| formula | symmetry | case | theory | defect's formation energy in mid-gap, under the growth that favours it [eV] |
|---|---|---|---|---|
| ordered Rb0.5Na0.5O | No. 194 | H at an interstitial site | the study of a defect (r2SCAN, against HSE06's band edges) | 0.48 |
| K1 Na2 Sb1 | No. 225 | H at an interstitial site | the study of a defect (r2SCAN, against HSE06's band edges) | 1.51 |
| cubic BAs | No. 216 | H at an interstitial site | the study of a defect (r2SCAN, against HSE06's band edges) | 3.15 |